BaVS₃ [Cc, No. 9] | r2SCAN meta-GGA | isochoric heat capacity C_V at T = 50 K 37.0 J/(mol K) | isochoric heat capacity C_V at T = 100 K 70.5 J/(mol K) | isochoric heat capacity C_V at T = 200 K 102.0 J/(mol K) | isochoric heat capacity C_V at T = 298 K 113.0 J/(mol K) | isochoric heat capacity C_V at T = 600 K 121.5 J/(mol K) | isochoric heat capacity C_V at T = 1000 K 123.5 J/(mol K)
alpha-Mg₃Bi₂ | r²SCAN+rVV10 | isochoric heat capacity C_V at T = 50 K 53.0 J/(mol K) | isochoric heat capacity C_V at T = 100 K 89.5 J/(mol K) | isochoric heat capacity C_V at T = 200 K 113.0 J/(mol K) | isochoric heat capacity C_V at T = 298 K 119.0 J/(mol K) | isochoric heat capacity C_V at T = 600 K 123.5 J/(mol K) | isochoric heat capacity C_V at T = 1000 K 124.0 J/(mol K)
rock-salt TaC | r2SCAN meta-GGA | isochoric heat capacity C_V at T = 50 K 8.8 J/(mol K) | isochoric heat capacity C_V at T = 100 K 18.8 J/(mol K) | isochoric heat capacity C_V at T = 200 K 29.2 J/(mol K) | isochoric heat capacity C_V at T = 298 K 36.8 J/(mol K) | isochoric heat capacity C_V at T = 600 K 45.6 J/(mol K) | isochoric heat capacity C_V at T = 1000 K 48.2 J/(mol K) [observed: heat capacity 8.79 cal/(mol K) (298 K)]
CuSc5Te8 [F-43m] | r²SCAN+rVV10 | isochoric heat capacity C_V at T = 50 K 148 J/(mol K) | isochoric heat capacity C_V at T = 100 K 255 J/(mol K) | isochoric heat capacity C_V at T = 200 K 319 J/(mol K) | isochoric heat capacity C_V at T = 298 K 335 J/(mol K) | isochoric heat capacity C_V at T = 600 K 346 J/(mol K) | isochoric heat capacity C_V at T = 1000 K 347 J/(mol K)
ErMoO4F [P21/c] | r2SCAN meta-GGA | isochoric heat capacity C_V at T = 50 K 25.9 J/(mol K) | isochoric heat capacity C_V at T = 100 K 64.4 J/(mol K) | isochoric heat capacity C_V at T = 200 K 110.6 J/(mol K) | isochoric heat capacity C_V at T = 298 K 133.0 J/(mol K) | isochoric heat capacity C_V at T = 600 K 160.3 J/(mol K) | isochoric heat capacity C_V at T = 1000 K 168.7 J/(mol K)
Zn2NBr [Pna21] | r2SCAN meta-GGA | isochoric heat capacity C_V at T = 50 K 36.8 J/(mol K) | isochoric heat capacity C_V at T = 100 K 58.4 J/(mol K) | isochoric heat capacity C_V at T = 200 K 74.8 J/(mol K) | isochoric heat capacity C_V at T = 298 K 84.0 J/(mol K) | isochoric heat capacity C_V at T = 600 K 94.8 J/(mol K) | isochoric heat capacity C_V at T = 1000 K 98.0 J/(mol K)
NiVF₆ [P1̄, No. 2] | r²SCAN+U | isochoric heat capacity C_V at T = 50 K 24.8 J/(mol K) | isochoric heat capacity C_V at T = 100 K 72.8 J/(mol K) | isochoric heat capacity C_V at T = 200 K 134.4 J/(mol K) | isochoric heat capacity C_V at T = 298 K 162.4 J/(mol K) | isochoric heat capacity C_V at T = 600 K 188.8 J/(mol K) | isochoric heat capacity C_V at T = 1000 K 195.2 J/(mol K)
Na3CaMg3AlF14 [R-3m] | r2SCAN meta-GGA | isochoric heat capacity C_V at T = 50 K 73 J/(mol K) | isochoric heat capacity C_V at T = 100 K 205 J/(mol K) | isochoric heat capacity C_V at T = 200 K 376 J/(mol K) | isochoric heat capacity C_V at T = 298 K 453 J/(mol K) | isochoric heat capacity C_V at T = 600 K 521 J/(mol K) | isochoric heat capacity C_V at T = 1000 K 539 J/(mol K)